K4AgPO4 [P21/m], carriers: holes; HSE06 with spin-orbit coupling where it matters, averaged at 300 K, over all directions; ⟨mh*⟩ (HSE06) 1.19 m₀
KIn5S8 [Cm]; HSE06 with spin-orbit coupling where it matters, averaged at 300 K, over all directions; ⟨mh*⟩ (HSE06) 1.04 m₀
KZn4As2P [P4/mmm]; HSE06 with spin-orbit coupling where it matters, averaged at 300 K; ⟨mh*⟩ (HSE06) 0.72 m₀